Sr2CaYTe4 (space group P2/m) by r2SCAN+rVV10 -> shear modulus 27.6 GPa, elastic modulus 68.7 GPa, Poisson ratio 0.25, crystal density 5.10 g/cm3, bulk modulus 45.0 GPa, elastic anisotropy (universal index) 1.4
(105)-oriented PbZr2O2 surface (space group I4/mmm) by PBEsol -> γ_surf 1.06 J/m2
Sc6NiGa5 (space group Cmmm) by PET-OMat-S (machine-learned potential) -> mean atomic volume 18.4 Å^3/atom
ZnSiAs2(110) [I-42d]/AlSb(110) [F-43m] interface by r2SCAN+rVV10 -> work of interfacial separation 0.85 J/m2, shortest interfacial contact distance 2.42 Å, interface dipole potential step ΔV 0.22 eV
C12H8CuN10 (space group P21/c) by r2SCAN+rVV10 -> bandgap pressure coefficient αP -66.7 meV/GPa, theoretical ∂Eg/∂(ln V) 1.18 eV, theoretical volume deformation potential of the minimum direct band gap 1.18 eV, bulk modulus 17.7 GPa
NbSeI3 (space group C2/c) by r2SCAN+rVV10 -> main component Vzz of the EFG tensor at Nb -11.8 ×10²¹ V/m², asymmetry parameter η of the Nb EFG tensor 0.11, Nb NQCC (absolute value) 91.1 MHz, position of the highest-frequency peak in the niobium NQR spectrum 15.2 MHz, main component Vzz of the EFG tensor at Se 39.2 ×10²¹ V/m², asymmetry parameter η of the Se EFG tensor 0.11
CeBi2O4Cl (space group P4/mmm) by HSE06 -> size of the largest magnetic moment inside any cerium atomic sphere 0.93 μ_B
Na2La2Pd24As16O (space group Amm2), nonmagnetic calculation by r2SCAN -> E_form -0.52 eV/atom
Ca4NiGa (space group C2/c) by r2SCAN -> main component Vzz of the EFG tensor at Ni 2.13 ×10²¹ V/m², asymmetry parameter η of the Ni EFG tensor 0.55, Ni NQCC (absolute value) 8.35 MHz, position of the highest-frequency peak in the nickel NQR spectrum 4.38 MHz, main component Vzz of the EFG tensor at Ga 6.58 ×10²¹ V/m², asymmetry parameter η of the Ga EFG tensor 0.18
La4Ru2Ag3 (space group C2/c) by r2SCAN -> plasma frequency 1.92 eV, root-mean-square Fermi velocity 2.15 ×10⁵ m/s, figure of merit ρ0λ 31.5 ×10⁻¹⁶ Ω m², lowest plasma frequency ωp 1.65 eV, largest intraband plasma frequency 2.15 eV, ρλ along the most favorable axis 26.0 ×10⁻¹⁶ Ω m²
Ho3Mn2Ni7 (space group R-3m) by r2SCAN (remark: 4f moments left out) -> magnetic moment per atom 0.00 μ_B/atom
BaTe3O8 (space group C2/c) by r2SCAN -> average QTAIM charge of Ba 1.67 e, average QTAIM charge of Te 2.75 e, average QTAIM charge of O -1.24 e
MgCdIn2Cl6 (space group P4mm) by r2SCAN+rVV10 shifted to the HSE06 gap -> refractive index perpendicular to the c axis at 589 nm 2.05, refractive index nc at 589 nm 2.04
NH4Fe(HCO2)Cl2 (space group C2/c) by r2SCAN+U+rVV10 -> absolute difference between majority- and minority-spin VBM energies 0.50 eV, opposite-spin conduction band edge above the CBM 0.70 eV
BiCrSnO6 (space group P42nm), absolute temperature 600 K by r2SCAN+U -> force from third-order IFCs as % of that from second-order IFCs at classical thermal displacements 20, percentage share of four-phonon interactions in the scattering of heat-conducting phonons 8, 100 × κC/(κP + κC) 5
Y2ScHf3N6 (space group C2/m) by r2SCAN -> N(EF) with SOC 0.22 per eV per atom, cohesive energy including spin-orbit coupling 6.92 eV/atom